Computed values

Ti3Ir2NiGaSi2 in Amm2 by optB86b-vdW (remark: doubtful: it includes the strain energy of another functional's geometry) => energy of mixing ΔE_mix (reference states: Ti3Ir2NiGa3 and Ti3Ir2NiSi3, both in space group P-62m) -12.67 meV/atom